Simulation summary

* InSb2O6 in P42/mnm: DFT-PBEsol magnetic moment 0.00 μB/formula unit
* monoclinic Ca1 O7 V2 Zr1 in C2, #5: r²SCAN+U net magnetisation per formula unit 2.00 μ_B
* monoclinic As2 Cr1 Sr1 in P2₁/m, #11: DFT-PBE total magnetic moment 0.00 μB per formula unit
* Rb2P2MnS6 in P21/c: DFT (r2SCAN) (remark: other calculations of this phase find no net moment) magnetic moment 5.00 μB/formula unit
* tetragonal Hf2 Mn1 Pt1 in P4/mmm, #123: DFT (r2SCAN) net moment 0.00 μB/formula unit
* cubic Hf1 Rh1 in Pm3̄m, #221: HSE06+D3 magnetic moment per formula unit 0.3 μB
* orthorhombic zirconium diantimonide in Pnnm, #58: r²SCAN+rVV10 total magnetic moment per formula unit 0.00 μB
* LiAmSe2 in R-3m: DFT (r2SCAN) total spin moment 6.0 μB/formula unit
* monoclinic Au1 Ir1 O4 in P2₁/c, #14: DFT (r2SCAN) total spin moment 0.00 μB per formula unit
* tetragonal Al1 Ga1 Mg1 in I4₁/amd, #141: DFT (r2SCAN) magnetic moment 0.00 μB/formula unit
* zircon-type tantalum borate: DFT (r2SCAN) total spin moment per formula unit 0.00 μB
* hexagonal Ga1 Sb1 Se5 Sn1 in P6₃mc, #186: r²SCAN+rVV10 magnetic moment per formula unit 0.00 μB
* YCu in Pm-3m: DFT-PBE total spin moment 0.00 μB/formula unit
* monoclinic Ga2 O7 Si2 in P2₁/c, #14: DFT (r2SCAN) total magnetic moment 0.00 μB per formula unit
* monoclinic Cl2 Cu2 O6 Se2 Sr1 in P2₁, #4: r²SCAN+U total spin moment 0.00 μB/formula unit
* Ba23AgW7TcO48 in F-43m: HSEsol magnetic moment per formula unit 0.00 μB
* orthorhombic Bi1 Mo1 O4 in Pnc2, #30: DFT-PBEsol (remark: other calculations of this phase find no net moment) magnetic moment 1.00 μB/formula unit
* orthorhombic Hg1 S4 Zn3 in Pmn2₁, #31: DFT (r2SCAN) magnetic moment 0.00 μB/formula unit
* monoclinic Cr1 O6 Rb1 Re1 in C2, #5: r²SCAN+U net magnetic moment 2.00 μB/formula unit
* Cs6ReAs4 in P63mc: r²SCAN+rVV10 (remark: the magnetic order is undecided) magnetic moment 0.54 μB/formula unit
* tetragonal Br2 I4 Mo1 Rb2 in I4/mmm, #139: DFT-PBEsol (remark: another spin order may be lower) magnetic moment 2.00 μB/formula unit
* monoclinic Nb1 Ta2 Te6 in C2/m, #12: vdW-DF3-opt2 total magnetic moment per formula unit 0.00 μB
* BaCo2Sb2 in I4/mmm: DFT-PBEsol magnetic moment 1.76 μB per formula unit
* Ni2Pd3O8 in R-3m: r²SCAN+U magnetic moment per formula unit 0.00 μB
* rhombohedral Au1 C2 N2 Tl1 in R3̄m, #166: DFT (r2SCAN) total magnetic moment 0.00 μB per formula unit
* monoclinic Cs1 Cu1 F6 Fe1 in C2/c, #15: DFT (r2SCAN) magnetic moment 0.00 μB/formula unit
* monoclinic Mn2 Se4 Tl2 V1 in C2/m, #12: DFT (r2SCAN) magnetic moment per formula unit 0.00 μB
* orthorhombic K3 P11 in Pbcn, #60: hybrid DFT (HSE06) total spin moment per formula unit 0.00 μB
* Ca2Cu6FePt7O24 in P-1: r²SCAN+U (remark: the magnetic order is undecided) magnetic moment 0.87 μB per formula unit
* tetragonal Ni1 Pd1 in P4/nmm, #129: DFT-PBEsol total spin moment 1.0 μB per formula unit
* tetragonal Cr1 O4 Ra1 in I4₁/a, #88: DFT (r2SCAN) magnetic moment 0.00 μB per formula unit
* cubic B6 Co21 Re2 in Fm3̄m, #225: DFT (r2SCAN) magnetic moment 23.64 μB/formula unit